First-principles data

orthorhombic ordered Hf0.5Zr0.5Nb7 (space group Cmmm, #65)
functional: r2SCAN meta-GGA
reflectance (450 nm): 53 %
reflectance (550 nm): 53 %
reflectance (633 nm): 58 %
reflectance (650 nm): 61 %

tetragonal ZnZr8N4 (zinc zirconium nitride) (space group I4/m, #87)
functional: r2SCAN meta-GGA
resistivity times mean free path along worst axis: 40.5 ×10⁻¹⁶ Ω m²